## amorphous Ti50Ta26Zr24 oxide
r2SCAN+rVV10 results
remark: a learned potential made the glass
mass density ρm: 5.56 g/cm3